Simulation summary

formula; space group; functional; result
BaIrTeO6; P312; r2SCAN; "phonon entropy Sph(50 K) 20.7 J/(mol K); phonon entropy Sph(100 K) 58.5 J/(mol K); phonon entropy Sph(200 K) 130.5 J/(mol K); phonon entropy Sph(298 K) 191.7 J/(mol K); phonon entropy Sph(600 K) 325.8 J/(mol K); phonon entropy Sph(1000 K) 435.6 J/(mol K)"
Au3Zn2In2; C2/m; r2SCAN; "energy above hull (E_hull) 72 meV/atom; atomization energy per atom 2.77 eV per atom; density of states at the Fermi energy 0.29 per eV per atom; band-structure Sommerfeld coefficient γ_band 4.83 mJ/(mol K²); calculated density 11.77 g/cm3; ΔHf (incl. SOC) -0.204 eV per atom"